DFT results

Ga2S3 in Cmc21, orthorhombic by vdW-DF3-opt1 -> conventional cell volume 397.0 Å³, number of atoms in the cell 20, volume per atom 19.85 Å³
BeAl2Te4 in I-4, tetragonal by PET-OMat-S+D3(BJ) (machine-learned potential) -> conventional cell volume (14 atoms) 391.1 Å³
Sr4CuSn8 in Pmm2, orthorhombic by r2SCAN meta-GGA -> conventional cell volume (Z = 1) 400.0 Å³
Sn5S3Se2 in R-3m, rhombohedral by r2SCAN meta-GGA -> conventional cell volume (hexagonal axes) 767.1 Å³, number of formula units Z 3, volume per atom 25.57 Å³